- Na2BiSnBr8 (P2/m): r²SCAN+rVV10 shifted to the HSE06 gap computed excess of the optical onset over the energy gap 0.08 eV, energy at which direct absorption first reaches 10 per micrometre 0.84 eV, 589 nm absorption coefficient due to k-conserving transitions 1.0 per μm, maximum theoretical PV efficiency for a 0.5-micrometer-thick absorber (direct absorption only) 10.0 %
- ZnMn2GeO6 (R3): r²SCAN+U shifted to the HSE06 gap computed excess of the optical onset over the energy gap 0.11 eV, energy at which direct absorption first reaches 10 per micrometre 2.09 eV, 589 nm absorption coefficient due to k-conserving transitions 12 per μm, maximum theoretical PV efficiency for a 0.5-micrometer-thick absorber (direct absorption only) 20.8 %
- Cu3(P2O7)2 (P-1): r²SCAN shifted to the HSE06 gap computed excess of the optical onset over the energy gap 0.11 eV, energy at which direct absorption first reaches 10 per micrometre 1.96 eV, maximum theoretical PV efficiency for a 0.5-micrometer-thick absorber (direct absorption only) 23.9 %
- Ag2CuRhCl6 (P1): r²SCAN+rVV10 shifted to the HSE06 gap computed excess of the optical onset over the energy gap 0.23 eV, energy at which direct absorption first reaches 10 per micrometre 2.57 eV, 589 nm absorption coefficient due to k-conserving transitions 0.00 per μm, maximum theoretical PV efficiency for a 0.5-micrometer-thick absorber (direct absorption only) 11.9 %
- K2Nb3Cl9 (C2/m): r²SCAN+rVV10 shifted to the HSE06 gap computed excess of the optical onset over the energy gap 0.03 eV, energy at which direct absorption first reaches 10 per micrometre 1.57 eV, 589 nm absorption coefficient due to k-conserving transitions 0.00 per μm, maximum theoretical PV efficiency for a 0.5-micrometer-thick absorber (direct absorption only) 16.8 %
- SrCu2GeSe4 (Pmn21): r²SCAN+rVV10 shifted to the HSE06 gap computed excess of the optical onset over the energy gap 0.13 eV, energy at which direct absorption first reaches 10 per micrometre 2.39 eV, 589 nm absorption coefficient due to k-conserving transitions 3.7 per μm, maximum theoretical PV efficiency for a 0.5-micrometer-thick absorber (direct absorption only) 24.5 %
- C16H12Cu2HgI4N2S (C2/c): r²SCAN+rVV10 shifted to the HSE06 gap computed excess of the optical onset over the energy gap 0.13 eV, energy at which direct absorption first reaches 10 per micrometre 3.05 eV, 589 nm absorption coefficient due to k-conserving transitions 0.00 per μm, maximum theoretical PV efficiency for a 0.5-micrometer-thick absorber (direct absorption only) 11.2 %
- Cu4CoGe2S7 (C2): r²SCAN shifted to the HSE06 gap computed excess of the optical onset over the energy gap 0.11 eV, energy at which direct absorption first reaches 10 per micrometre 2.06 eV, 589 nm absorption coefficient due to k-conserving transitions 17 per μm, maximum theoretical PV efficiency for a 0.5-micrometer-thick absorber (direct absorption only) 25.6 %
- alpha-HC(NH2)2SnI3 (Amm2): r²SCAN shifted to the HSE06 gap + spin-orbit coupling computed excess of the optical onset over the energy gap 0.13 eV, energy at which direct absorption first reaches 10 per micrometre 1.72 eV, 589 nm absorption coefficient due to k-conserving transitions 21 per μm, maximum theoretical PV efficiency for a 0.5-micrometer-thick absorber (direct absorption only) 22.6 %
- Mg2In3VS8 (R-3m): r²SCAN shifted to the HSE06 gap computed excess of the optical onset over the energy gap 0.24 eV, energy at which direct absorption first reaches 10 per micrometre 2.83 eV, 589 nm absorption coefficient due to k-conserving transitions 0.072 per μm, maximum theoretical PV efficiency for a 0.5-micrometer-thick absorber (direct absorption only) 11.9 %
- BiCu2GaSe4 (I-42m): r²SCAN shifted to the HSE06 gap + spin-orbit coupling computed excess of the optical onset over the energy gap 0.75 eV, energy at which direct absorption first reaches 10 per micrometre 1.62 eV, 589 nm absorption coefficient due to k-conserving transitions 24 per μm, maximum theoretical PV efficiency for a 0.5-micrometer-thick absorber (direct absorption only) 8.8 %
- Na3Ca3AlSb4 (P6_3mc): r²SCAN+rVV10 shifted to the HSE06 gap computed excess of the optical onset over the energy gap 0.84 eV, energy at which direct absorption first reaches 10 per micrometre 2.51 eV, 589 nm absorption coefficient due to k-conserving transitions 2.6 per μm, maximum theoretical PV efficiency for a 0.5-micrometer-thick absorber (direct absorption only) 17.8 %